Within r2SCAN, Ca2Zr4MnZnAs7 (R3m, #160) is found to have a ΔE_f of -1.16 eV per atom.

BaSiF (R-3m) was studied in LDA (remark: doubtful: it includes the strain energy of another functional's geometry), where its ΔE_f equals -2.18 eV per atom.

K3PaF8 (I4/mmm, #139) was studied in r2SCAN, where its ΔE_f equals -3.67 eV per atom.

Within r2SCAN, Ag3SiS4 (I-42m, #121) is found to have a ΔE_f of -0.36 eV per atom.

C16H15N5O (P-1, #2) was studied in r2SCAN+rVV10, where its ΔE_f equals -0.01 eV per atom.

Within r2SCAN, Zr2TaZn (Pmmm) is found to have a ΔE_f of -0.08 eV per atom.

CdC6O4N2H2 (P2_1/c, #14) was studied in r2SCAN+rVV10, where its ΔE_f equals -0.55 eV per atom.

FeF2 (Pbca, #61) was studied in r2SCAN+U, where its ΔE_f equals -2.51 eV per atom. As measured, FeF2 (tetragonal, P42/mnm) has a formation enthalpy of -707.1 kJ/mol (298 K).

Within r2SCAN+rVV10, KIrSi (P4/nmm, #129) is found to have a ΔE_f of -0.48 eV per atom.

Li2MgCr3(SO4)6 (P1, #1) was studied in r2SCAN+U, where its ΔE_f equals -1.90 eV per atom.

ZrPtGa (P-62m, #189) was studied in PBEsol, where its ΔE_f equals -1.01 eV per atom.

Within optB88-vdW, Y2RuPtZn (Imm2, #44) (remark: doubtful: it includes the strain energy of another functional's geometry) is found to have a ΔE_f of -0.79 eV per atom.

Within LDA, Mg3Zn2S4Te (P1, #1) is found to have a ΔE_f of -1.08 eV per atom.

Within r2SCAN, Y4RhIr (C2/c, #15) is found to have a ΔE_f of -0.68 eV per atom.

tetragonal scheelite BiVO4 (I41/a) was studied in r2SCAN+U, where its ΔE_f equals -2.04 eV per atom.

Within r2SCAN+rVV10, Fr2K2OI2 (I4/mmm, #139) is found to have a ΔE_f of -1.51 eV per atom.

Within r2SCAN+U+rVV10, SrPbMn2Cl8 (I-4m2) is found to have a ΔE_f of -1.79 eV per atom.

Within r2SCAN, HfPd5P (P4/mmm) is found to have a ΔE_f of -0.75 eV per atom.

CdHg4Se3Te2 (Imm2, #44) was studied in r2SCAN, where its ΔE_f equals -0.30 eV per atom.

Hf3ZrBi2P2 (P3m1, #156) was studied in r2SCAN, where its ΔE_f equals -0.97 eV per atom.

Within r2SCAN+rVV10, K2TeSe3 (P2_1/c, #14) is found to have a ΔE_f of -0.83 eV per atom.

Within LDA, RaAlO6I (P312, #149) is found to have a ΔE_f of -2.22 eV per atom.

Na3Ag4F8 (C2/m, #12) was studied in r2SCAN, where its ΔE_f equals -1.87 eV per atom.

Pt2Pd3Cu (P4/mmm) was studied in BEEF-vdW (remark: doubtful: it includes the strain energy of another functional's geometry), where its ΔE_f equals -0.03 eV per atom.

Within r2SCAN+U, Mn2WO5 (C2/c, #15) is found to have a ΔE_f of -2.13 eV per atom.

TiIrAuCu (Pmmm) was studied in PET-OMAD-S (machine-learned potential), where its ΔE_f equals -0.38 eV per atom.

Pt2AgGa2 (P-3m1, #164) was studied in LAK (remark: doubtful: it includes the strain energy of another functional's geometry), where its ΔE_f equals -0.43 eV per atom.

Within PET-MAD-S 1.6 (machine-learned potential), Mo2W5 (R-3m, #166) is found to have a ΔE_f of 0.00 eV per atom.

Within WC, MgLaNi2Sb2 (P-3m1, #164) is found to have a ΔE_f of -0.59 eV per atom.

Within HSE06, Pb4SSe2Te (P4/mmm, #123) (remark: doubtful: it includes the strain energy of another functional's geometry) is found to have a ΔE_f of -0.53 eV per atom.

CaPdPtGa2 (I-4m2, #119) was studied in HSE06 (remark: doubtful: it includes the strain energy of another functional's geometry), where its ΔE_f equals -0.87 eV per atom.

Within r2SCAN, Nb13In3 (Amm2) is found to have a ΔE_f of -0.01 eV per atom.